Crystal & Symmetry & Method & λ at the reflectance dip [nm] & Reflectivity at the bottom of the spectral dip [%] \\
\hline
Ga4RhNiY2 & Amm2, #38 & r²SCAN & 720 & 53 \\